Computed values

r2SCAN+rVV10 shifted to the HSE06 gap run on monoclinic C4H14I6N2Pb (#14) finished: refractive index at 589 nm at 28° to the c axis = 2.11, nb(589 nm) = 2.16, refractive index at 589 nm for light polarized at 20° to a = 2.25
r2SCAN+rVV10 shifted to the HSE06 gap run on Na2MgThTe4 (P2/m) finished: n(589 nm, E ⊥ ab) = 2.81, index of refraction along a at a wavelength of 589 nm = 3.10, nb(589 nm) = 3.11
r2SCAN shifted to the HSE06 gap run on SrCu2S2 (Fddd) finished: index of refraction along a at a wavelength of 589 nm = 2.93, nb(589 nm) = 2.84, refractive index for 589 nm light polarised parallel to the c-axis = 3.03
r2SCAN+rVV10 shifted to the HSE06 gap run on orthorhombic BeC4O4·4H2O (#63) finished: index of refraction along a at a wavelength of 589 nm = 1.76, nb(589 nm) = 1.43, refractive index for 589 nm light polarised parallel to the c-axis = 1.57